Calculated properties

compound, symmetry, method, result
monoclinic Pr3SmPd2Sn2O14, C2/m, r2SCAN, decomposition energy ΔEd (compound minus competing phases) 12 meV atom⁻¹
orthorhombic LiBa3RuNb4O15, Pmc21, r2SCAN, decomposition energy ΔEd (compound minus competing phases) 41 meV atom⁻¹; cohesive energy per atom 6.28 eV atom⁻¹; DOS at the Fermi level 0.05 per eV per atom